{"formula": "AuSb₈", "sg": "P3̄m1, trigonal", "xc": "a learned potential", "ΔE (lowest other structure found in a search minus this crystal, both relaxed by MLIP only) [meV atom⁻¹]": -14}
{"formula": "chromium(II) fluoride", "sg": "P2₁/c, monoclinic", "xc": "a learned potential", "ΔE (lowest other structure found in a search minus this crystal, both relaxed by MLIP only) [meV atom⁻¹]": 7}
{"formula": "Cs₃AuSn₄", "sg": "P4̄m2, tetragonal", "xc": "a learned potential", "ΔE (lowest other structure found in a search minus this crystal, both relaxed by MLIP only) [meV atom⁻¹]": -41}